Calculated properties

r2SCAN+rVV10 gives Ta2Te2Se [C2/m] a density of electronic states at ε_F of 0.41 per eV per atom.